Calculated properties

Ba3TeO6 (barium orthotellurate) in Cc | an optimally tuned hybrid (PBE-based, with a spin-orbit correction) | excess of the minimum direct energy gap over Eg as predicted by the optimally tuned hybrid: 0.00 eV